Computed values

Crystal; Symmetry; System; Theory; Result
KScSeTe; R3m, rhombohedral; at a temperature of 300 K; r2SCAN+rVV10; "frequency ω at which the normalized cumulative κL of 100 nm grains reaches 50% 72 1/cm; frequency ω at which the normalized cumulative κL of 100 nm grains reaches 90% 155 1/cm"
zirconium(IV) selenide; P21/m, monoclinic; at a temperature of 300 K; DFT (r2SCAN); "frequency ω at which the normalized cumulative κL of 100 nm grains reaches 50% 67 1/cm; frequency ω at which the normalized cumulative κL of 100 nm grains reaches 90% 156 1/cm"
β-osmium tetraphosphide; P-1, triclinic; at a temperature of 600 K; DFT (r2SCAN); "frequency ω at which the normalized cumulative κL of 100 nm grains reaches 50% 94 1/cm; frequency ω at which the normalized cumulative κL of 100 nm grains reaches 90% 219 1/cm"
TlHgO; C2/m; at 300 K; r2SCAN+rVV10; "frequency ω at which the normalized cumulative κL of 100 nm grains reaches 50% 39 1/cm; frequency ω at which the normalized cumulative κL of 100 nm grains reaches 90% 92 1/cm"
B2KO6Sb; Cc, monoclinic; at a temperature of 300 K; DFT (r2SCAN); frequency ω at which the normalized cumulative κL of 100 nm grains reaches 50% 58 1/cm
beta-sodium metagallate; -; at a temperature of 300 K; DFT (r2SCAN); "frequency ω at which the normalized cumulative κL of 100 nm grains reaches 50% 83 1/cm; frequency ω at which the normalized cumulative κL of 100 nm grains reaches 90% 202 1/cm"
manganese(II) aluminate; Imma, orthorhombic; at a temperature of 300 K; r2SCAN+U; "frequency ω at which the normalized cumulative κL of 100 nm grains reaches 50% 127 1/cm; frequency ω at which the normalized cumulative κL of 100 nm grains reaches 90% 378 1/cm"
La2GeO4(CO3); P-1; at 600 K; DFT (r2SCAN); "frequency ω at which the normalized cumulative κL of 100 nm grains reaches 50% 59 1/cm; frequency ω at which the normalized cumulative κL of 100 nm grains reaches 90% 334 1/cm"
CaTi2O4-type magnesium chromite; -; at a temperature of 600 K; r2SCAN+U; "frequency ω at which the normalized cumulative κL of 100 nm grains reaches 50% 141 1/cm; frequency ω at which the normalized cumulative κL of 100 nm grains reaches 90% 361 1/cm"
MoO(PO4); Cc; at 600 K; r2SCAN+U; "frequency ω at which the normalized cumulative κL of 100 nm grains reaches 50% 72 1/cm; frequency ω at which the normalized cumulative κL of 100 nm grains reaches 90% 354 1/cm"
neodymium orthotantalate; C2/c, monoclinic; at a temperature of 600 K; DFT (r2SCAN); "frequency ω at which the normalized cumulative κL of 100 nm grains reaches 50% 84 1/cm; frequency ω at which the normalized cumulative κL of 100 nm grains reaches 90% 427 1/cm"
silver magnesium platinum oxide Ag3Mg2PtO6; C2/m, monoclinic; at a temperature of 300 K; DFT (r2SCAN); "frequency ω at which the normalized cumulative κL of 100 nm grains reaches 50% 98 1/cm; frequency ω at which the normalized cumulative κL of 100 nm grains reaches 90% 266 1/cm"
zinc gallium aluminum telluride ZnGaAlTe4; I-4, tetragonal; at a temperature of 300 K; r2SCAN+rVV10; "frequency ω at which the normalized cumulative κL of 100 nm grains reaches 50% 42 1/cm; frequency ω at which the normalized cumulative κL of 100 nm grains reaches 90% 81 1/cm"
strontium holmium rhodium oxide Sr3HoRhO6; R-3c, rhombohedral; at a temperature of 300 K; DFT (r2SCAN); "frequency ω at which the normalized cumulative κL of 100 nm grains reaches 50% 81 1/cm; frequency ω at which the normalized cumulative κL of 100 nm grains reaches 90% 198 1/cm"
NbP2S8; P-4n2; at 600 K; DFT (r2SCAN); "frequency ω at which the normalized cumulative κL of 100 nm grains reaches 50% 39 1/cm; frequency ω at which the normalized cumulative κL of 100 nm grains reaches 90% 108 1/cm"
Ca4As2Te; Fd-3m; at 600 K; r2SCAN+rVV10; "frequency ω at which the normalized cumulative κL of 100 nm grains reaches 50% 55 1/cm; frequency ω at which the normalized cumulative κL of 100 nm grains reaches 90% 113 1/cm"
S2Se3Sr6Te; C2/m, monoclinic; at a temperature of 600 K; r2SCAN+rVV10; "frequency ω at which the normalized cumulative κL of 100 nm grains reaches 50% 58 1/cm; frequency ω at which the normalized cumulative κL of 100 nm grains reaches 90% 110 1/cm"
BaCuO2(O2); P-1; at 300 K; DFT (r2SCAN); frequency ω at which the normalized cumulative κL of 100 nm grains reaches 50% 46 1/cm
copper scandium oxide Cu2ScO4; C2/c, monoclinic; at a temperature of 300 K; DFT (r2SCAN); "frequency ω at which the normalized cumulative κL of 100 nm grains reaches 50% 112 1/cm; frequency ω at which the normalized cumulative κL of 100 nm grains reaches 90% 242 1/cm"
copper trifluoride; P6322, hexagonal; at a temperature of 600 K; DFT (r2SCAN); "frequency ω at which the normalized cumulative κL of 100 nm grains reaches 50% 106 1/cm; frequency ω at which the normalized cumulative κL of 100 nm grains reaches 90% 235 1/cm"
Zr(C2O4)(OH)2; C2/c, monoclinic; at a temperature of 300 K; DFT (r2SCAN); "frequency ω at which the normalized cumulative κL of 100 nm grains reaches 50% 80 1/cm; frequency ω at which the normalized cumulative κL of 100 nm grains reaches 90% 214 1/cm"
calcium nitride chloride; R-3m, rhombohedral; at a temperature of 600 K; DFT (r2SCAN); "frequency ω at which the normalized cumulative κL of 100 nm grains reaches 50% 120 1/cm; frequency ω at which the normalized cumulative κL of 100 nm grains reaches 90% 260 1/cm"
Sm3NiGaS7; P63; at 600 K; DFT (r2SCAN); "frequency ω at which the normalized cumulative κL of 100 nm grains reaches 50% 38 1/cm; frequency ω at which the normalized cumulative κL of 100 nm grains reaches 90% 100 1/cm"
chalcopyrite magnesium silicon nitride; I-42d, tetragonal; at a temperature of 600 K; DFT (r2SCAN); "frequency ω at which the normalized cumulative κL of 100 nm grains reaches 50% 186 1/cm; frequency ω at which the normalized cumulative κL of 100 nm grains reaches 90% 392 1/cm"